First-principles data

According to r2SCAN+rVV10, monoclinic Na<sub>3</sub>Mn<sub>2</sub>PaTe<sub>6</sub> in C2/m, #12 has an electrons per atom (filled shells, Mn 3d) of 5.4, a band centre from the valence band top (filled shells, Mn 3d) of -3.13 eV, an electrons per atom (filled shells, Pa 6d) of 2.8, an electrons per atom (filled shells, Pa 5f) of 1.7, a band centre from the valence band top (filled shells, Pa 5f) of -1.11 eV and an electrons per atom (filled shells, Te 5s) of 1.8.
According to DFT-PBEsol, Ra2ScBiO6 in Fm-3m has an elastic Debye temperature of 411.3 K.
At the DFT (r2SCAN) level, monoclinic AuAlSe<sub>2</sub>O<sub>8</sub> in C2/m, #12 shows an electron effective mass of 0.63 electron masses.
At the r2SCAN+D3(BJ)-ATM level, Nb<sub>Hf</sub> (site 2 of 3) in trigonal Hf<sub>3</sub>S<sub>4</sub>Te<sub>2</sub> in P3m1, #156 (on 1 of 12 sublattice sites) shows a substitution energy of 2.59 eV.
According to PET-OMAD-S (machine-learned potential), cubic AgCuSb in F-43m, #216 (biaxial ε<sub>∥</sub> = -3%, (001) plane) has a lowest optical phonon at the zone centre (negative if imaginary) of 94.61 cm⁻¹.
According to DFT (r2SCAN), Gd2YPt2CuIn3 in Amm2 has a sizes of spin moments (with spin-orbit coupling, Gd) of 7.07 μB.
At the DFT (LDA) level, the tetragonal Pb<sub>3</sub>SnS<sub>2</sub>Se<sub>2</sub>(110) surface in P4/mmm, #123 (d<sub>slab</sub> = 14.9 Å) shows a surface electron affinity of 3.90 eV.
According to DFT (r2SCAN), orthorhombic magnesium orthogermanate (Mg<sub>2</sub>GeO<sub>4</sub>) in Pnma, #62 (evaluated at temperature T = 300 K) has a lattice thermal conductivity within one 100 nm grain (a) of 3.5 W/(m K), a lattice thermal conductivity within one 100 nm grain (b) of 6.4 W/(m K) and a lattice thermal conductivity within one 100 nm grain (c) of 6.4 W/(m K).
At the DFT (r2SCAN) level, orthorhombic Ca<sub>3</sub>La<sub>3</sub>Pd<sub>4</sub> in Amm2, #38 shows an elastic constant (C11) of 75.4 GPa, an elastic constant (C12) of 44.6 GPa, an elastic constant (C13) of 44.5 GPa, an elastic constant (C22) of 79.7 GPa, an elastic constant (C23) of 33.6 GPa and an elastic constant (C33) of 68.7 GPa.
At the HSE06+SOC level, monoclinic BaPdZrS<sub>3</sub> in P2<sub>1</sub>/m, #11 shows an electron mass in the lightest direction of 0.31 m_e, an electron mass in the heaviest direction of 1.0 m_e, an electron density of states mass of 0.50 m_e, an effective density of conduction states at 300 K of 9e+18 per cm³, a hole mass of 1.1 m_e and a hole mass in the lightest direction of 0.46 m_e.
According to r2SCAN+U, rhombohedral ordered MnHf<sub>0.5</sub>Ti<sub>0.5</sub>O<sub>3</sub> in R3, #146 has an electron density of states mass of 12 m_e, an effective density of conduction states at 300 K of 1.1e+21 per cm³, a distance to the next conduction band of its spin of 0.00 eV, a distance to the conduction bottom of the other spin of 0.07 eV, a hole mass of 5.9 m_e and a hole density of states mass of 6.6 m_e.
According to DFT (r2SCAN), tetragonal Zr<sub>2</sub>MnZn in P4/mmm, #123 has a log moment slope with log volume of 1.51 and a hydrostatic bulk modulus of 92.5 GPa.
At the r2SCAN+U level, monoclinic CrS<sub>2</sub>IO<sub>8</sub> in C2/m, #12 shows a distance to the next valence band of its spin of 0.11 eV.
According to r2SCAN+rVV10 shifted to the HSE06 gap, monoclinic manganese disulphide (MnS<sub>2</sub>) in C2/m, #12 has a refractive index at long wavelengths of 3.67, an electronic permittivity of 13.5, a refractive index at 589 nm of 3.90, a birefringence at long wavelengths of 0.992, a birefringence at 589 nm of 0.623 and an onset of direct absorption at 1 per μm of 1.17 eV. As measured, MnS2 (Pa-3) has a refractive index of 2.634 (at 852 nm). As measured, MnS2 (hauerite, pyrite type, Pa-3) has an electronic permittivity of 6.139 (infrared spectrum).
At the DFT (r2SCAN) level, monoclinic CuNiSe<sub>4</sub> in P2<sub>1</sub>/c, #14 shows a resistivity times mean free path along worst axis of 27.2 ×10⁻¹⁶ Ω m².
At the DFT (r2SCAN) level, orthorhombic BaEuAg<sub>2</sub> in Pmn2<sub>1</sub>, #31 shows a mean Bader charge (Ba) of 1.09 e, a mean Bader charge (Eu) of 1.14 e and a mean Bader charge (Ag) of -1.12 e.